Computed values

According to r2SCAN, Ge3Sr [I4/mmm, no. 139] has a free-carrier plasma energy without interband screening of 4.86 eV, a lowest bare plasma energy over all polarisations of 2.54 eV, a lowest bulk plasmon energy of 14.29 eV, a plasmonic figure of merit −ε′/ε″ at 633 nm of 0.38 and a solar absorptance at zero transmittance of 34 %.

At the r2SCAN level, As2Pt5 [C2/c, no. 15] shows a free-carrier plasma energy without interband screening of 3.36 eV, a lowest bare plasma energy over all polarisations of 2.95 eV, a lowest bulk plasmon energy of 18.40 eV, a solar absorptance at zero transmittance of 41 %, a light transmittance τv of a 10 nm layer of 20 % and a width of the hyperbolic region of 0.00 eV.

At the r2SCAN+rVV10 level, Sb2Se [C2/m] shows a free-carrier plasma energy without interband screening of 6.74 eV, a lowest bare plasma energy over all polarisations of 6.12 eV, a lowest bulk plasmon energy of 16.67 eV, a plasmonic figure of merit −ε′/ε″ at 633 nm of 0.43, a solar absorptance at zero transmittance of 26 % and a light transmittance τv of a 10 nm layer of 14 %.

At the r2SCAN level, BiPd2Pt5 [Pbam, no. 55] shows a free-carrier plasma energy without interband screening of 3.45 eV, a lowest bare plasma energy over all polarisations of 3.17 eV, a lowest bulk plasmon energy of 21.97 eV, a plasmonic figure of merit −ε′/ε″ at 633 nm of 0.46, a solar absorptance at zero transmittance of 31 % and a light transmittance τv of a 10 nm layer of 19 %.

According to r2SCAN, La2ScSn [P4/mmm] has a free-carrier plasma energy without interband screening of 2.89 eV, a lowest bare plasma energy over all polarisations of 2.32 eV, a lowest bulk plasmon energy of 12.31 eV, a plasmonic figure of merit −ε′/ε″ at 633 nm of 0.21, a solar absorptance at zero transmittance of 42 % and a light transmittance τv of a 10 nm layer of 28 %.

According to r2SCAN, CaPRh2Si [I4mm, no. 107] has a free-carrier plasma energy without interband screening of 3.73 eV, a lowest bare plasma energy over all polarisations of 3.59 eV, a lowest bulk plasmon energy of 16.22 eV, a plasmonic figure of merit −ε′/ε″ at 633 nm of 0.05, a solar absorptance at zero transmittance of 47 % and a light transmittance τv of a 10 nm layer of 31 %.

At the r2SCAN level, HfCuIn [P63mc] shows a free-carrier plasma energy without interband screening of 2.58 eV, a lowest bare plasma energy over all polarisations of 2.00 eV, a lowest bulk plasmon energy of 13.05 eV, a solar absorptance at zero transmittance of 48 %, a light transmittance τv of a 10 nm layer of 28 % and a width of the hyperbolic region of 0.00 eV.

At the r2SCAN level, SrCaAl4 [F-43m] shows a free-carrier plasma energy without interband screening of 5.56 eV, a lowest bulk plasmon energy of 12.84 eV, a plasmonic figure of merit −ε′/ε″ at 633 nm of 0.43, a solar absorptance at zero transmittance of 34 %, a light transmittance τv of a 10 nm layer of 29 % and a mean imaginary part of the interband dielectric function from 800 to 2500 nm of 31.

At the r2SCAN level, Y5Ag4Au [P4/mmm] shows a free-carrier plasma energy without interband screening of 4.93 eV, a lowest bare plasma energy over all polarisations of 4.66 eV, a lowest bulk plasmon energy of 11.49 eV, a plasmonic figure of merit −ε′/ε″ at 633 nm of 0.64, a solar absorptance at zero transmittance of 38 % and a light transmittance τv of a 10 nm layer of 55 %.

According to r2SCAN, MnV3 [Pm-3n, no. 223] has a free-carrier plasma energy without interband screening of 3.41 eV, a lowest bulk plasmon energy of 11.13 eV, a plasmonic figure of merit −ε′/ε″ at 633 nm of 0.32, a solar absorptance at zero transmittance of 35 %, a light transmittance τv of a 10 nm layer of 16 % and a mean imaginary part of the interband dielectric function from 800 to 2500 nm of 65.

According to r2SCAN, PtRh4SnZn2 [P4/mmm, no. 123] has a free-carrier plasma energy without interband screening of 2.66 eV, a lowest bare plasma energy over all polarisations of 2.60 eV, a plasmonic figure of merit −ε′/ε″ at 633 nm of 0.16, a solar absorptance at zero transmittance of 39 %, a light transmittance τv of a 10 nm layer of 18 % and a width of the hyperbolic region of 0.00 eV.

According to r2SCAN, Mg8Pt6Sb [R-3, no. 148] has a free-carrier plasma energy without interband screening of 4.13 eV, a lowest bare plasma energy over all polarisations of 3.46 eV, a lowest bulk plasmon energy of 14.96 eV, a plasmonic figure of merit −ε′/ε″ at 633 nm of 0.53, a solar absorptance at zero transmittance of 33 % and a light transmittance τv of a 10 nm layer of 31 %.